First-principles data

r2SCAN gives Am6TeO12 (R-3) a magnitude of the Am spin magnetic moment with spin-orbit coupling of 5.13 Bohr magnetons and a total m$_{s}$ (with SOC) of 35.01 μB per formula unit.